Calculated properties

1. Sc5Ga2Sn2 [Cmce]: r²SCAN maximum ρλ over the transport axes 41.5 ×10⁻¹⁶ Ω m²
2. rutile SnO2 [P42/mnm], Zn on Sn's site next to Zn on Sn's site: HSE06 (remark: the host may rearrange around Zn_Sn–Zn_Sn(-2)) (2−/3−) charge transition level above the VBM 2.24 eV, (2−/3−) charge transition level below the CBM 0.60 eV